{"formula": "tetragonal ScPt6Ag", "sg": "P4/mmm", "xc": "r²SCAN", "unit cell volume [Å³]": 125.7, "number of formula units Z": 1, "volume per atom [Å³]": 15.71}
{"formula": "hexagonal plutonium diboride (PuB2)", "sg": "P6/mmm", "xc": "r²SCAN", "unit cell volume (3 atoms) [Å³]": 35.37, "volume per atom [Å³]": 11.79}
{"formula": "trigonal Ba3PbSn2O9", "sg": "P-3m1", "xc": "r²SCAN", "unit cell volume (15 atoms) [Å³]": 220.3}
{"formula": "LaIr2Zn2", "sg": "I4/mmm", "xc": "r²SCAN", "unit cell volume [Å³]": 189.6, "number of atoms in the cell": 10, "volume per atom [Å³]": 18.96}
{"formula": "tetragonal HgZn4S5", "sg": "I-4", "xc": "Stillinger-Weber (force field)", "unit cell volume [Å³]": 415.6, "number of formula units Z": 2, "volume per atom [Å³]": 20.78}
{"formula": "Na3GaTe4", "sg": "I-42m", "xc": "HSE06", "unit cell volume [Å³]": 598.7, "number of atoms in the cell": 16}
{"formula": "Ni5Au7AgSb3", "sg": "Amm2", "xc": "MACE-MPA-0 (machine-learned potential)", "unit cell volume (Z = 2) [Å³]": 550.5, "volume per atom [Å³]": 17.20}
{"formula": "cubic PtPd6Cu", "sg": "Fm-3m", "xc": "r²SCAN", "unit cell volume [Å³]": 466.6, "number of atoms in the cell": 32, "volume per atom [Å³]": 14.58}
{"formula": "orthorhombic Mn2Fe2Pd3", "sg": "Imm2", "xc": "r²SCAN", "remark": "doubtful: it relaxed to a cell whose proportions differ from the given one's by over 8%", "unit cell volume (14 atoms) [Å³]": 199.1, "volume per atom [Å³]": 14.22}
{"formula": "Y2PBr3", "sg": "P4/mmm", "xc": "PBEsol", "unit cell volume [Å³]": 172.6, "number of formula units Z": 1, "volume per atom [Å³]": 28.77}
{"formula": "Y2Ga2Ge2N", "sg": "I4/mmm", "xc": "PBEsol", "unit cell volume [Å³]": 257.2, "number of atoms in the cell": 14, "volume per atom [Å³]": 18.37}
{"formula": "cubic PtAg3", "sg": "Pm-3m", "xc": "r2SCAN+SOC", "unit cell volume (Z = 1) [Å³]": 66.35}
{"formula": "orthorhombic Fe5CoPd4", "sg": "Cmmm", "xc": "EAM (force field)", "unit cell volume (20 atoms) [Å³]": 260.4}
{"formula": "orthorhombic Hf2ZnC", "sg": "Cmcm", "xc": "r²SCAN", "unit cell volume [Å³]": 250.1, "number of formula units Z": 4, "volume per atom [Å³]": 15.63}
{"formula": "tetragonal NbCo3Al2", "sg": "P4/mmm", "xc": "r²SCAN", "unit cell volume [Å³]": 72.76, "number of formula units Z": 1}
{"formula": "LuScS3", "sg": "Pmmn", "xc": "r²SCAN", "unit cell volume [Å³]": 229.1, "number of formula units Z": 2}